Computed values

trigonal RbSc(SO4)2 [P-3m1]
functional: r²SCAN
quadrupole coupling size (Sc): 0.928 MHz
highest NQR line (Sc): 0.199 MHz
field gradient Vzz (S): -3.47 ×10²¹ V/m²
field gradient's asymmetry (S): 0.00
quadrupole coupling size (S): 5.82 MHz
highest NQR line (S): 2.91 MHz

LaPt2Zn4 [P42/mnm]
functional: r²SCAN
quadrupole coupling size (Zn): 19.0 MHz
highest NQR line (Zn): 5.62 MHz

monoclinic Sr3ZnCoO6 [C2/c]
functional: r2SCAN+U
quadrupole coupling size (Co): 146 MHz
highest NQR line (Co): 30.6 MHz

monoclinic Cu2ZnOsO6 [C2/c]
functional: r2SCAN+U
quadrupole coupling size (Zn): 14.9 MHz
highest NQR line (Zn): 4.25 MHz